DFT results

B-tantalum pentoxide; DFT-PBEsol; cell volume V (28 atoms): 335.0 Å³